DFT results

Cu3Au-type NiPt3 by r2SCAN-L → unit cell volume 58.41 Å³, number of atoms in the cell 4
YMgMn4 (space group F-43m) by r²SCAN → unit cell volume (Z = 4) 448.1 Å³, volume per atom 18.67 Å³
CdSnO3 (cadmium metastannate) (space group R32) by GGA-PBEsol → unit cell volume (hexagonal axes) 388.9 Å³, number of formula units Z 6
Cu3TeF8 (space group C222) by LDA → unit cell volume (Z = 2) 326.5 Å³
Cs2InGaTe4 (space group I-42m) by r2SCAN+rVV10 → unit cell volume (16 atoms) 603.5 Å³
ScNiGa (space group Imma) by r²SCAN → unit cell volume 180.3 Å³, number of formula units Z 4
Ba2LaZrO6 (space group C2/m) by GGA-PBEsol → unit cell volume (Z = 2) 328.0 Å³
Rb2NaAgSe2 (space group Ibam) by r2SCAN+rVV10 → unit cell volume (Z = 4) 689.5 Å³, volume per atom 28.73 Å³